First-principles data

When a substitutional Mg impurity at the Al site complexed with a substitutional La impurity at the Al site (Mg(Al)–La(Al)) in sapphire (Al2O3) is calculated with hybrid DFT (HSE06), the total magnetic moment in charge state 0 is 1 μB and the total magnetic moment in charge state -1 is 0 μB.
When a substitutional Zr impurity at the Si site complexed with a substitutional Ga impurity at the Si site (Zr(Si)–Ga(Si)) in quartz (SiO2) (P3_221, #154) is calculated with hybrid DFT (HSE06) (remark: the host may rearrange around Ga_Si–Zr_Si(+1)), the total magnetic moment in charge state +1 is 2 μB.
We ran hybrid DFT (HSE06) on a substitutional P impurity at the Si site complexed with a substitutional Mg impurity at the Si site (P(Si)–Mg(Si)) in 4H-SiC and found that its total magnetic moment in charge state +1 is 2 μB, its total magnetic moment in charge state 0 is 1 μB and its total magnetic moment in charge state -1 is 0 μB.
We ran hybrid DFT (HSE06) on O on S's site in 2H-MoS2 (P63/mmc) and found that its total magnetic moment in charge state 0 is 0 μB.
When Sb on a lattice site complexed with S on a lattice site (Sb(Ge)–S(Ge)) in Ge is calculated with hybrid DFT (HSE06), the total magnetic moment in charge state +1 is 0 μB.
When N vacancy in wurtzite GaN (P63mc) is calculated with hybrid DFT (HSE06), the total magnetic moment in charge state +3 is 0 μB, the total magnetic moment in charge state +1 is 0 μB and the total magnetic moment in charge state 0 is 1 μB.
When a substitutional Sc impurity at the Zr site complexed with a substitutional N impurity at the O site (Sc(Zr)–N(O)) in monoclinic ZrO2 (P2_1/c, #14) is calculated with hybrid DFT (HSE06) (remark: N_O–Sc_Zr(+4) may not be converged), the total magnetic moment in charge state +4 is 0 μB.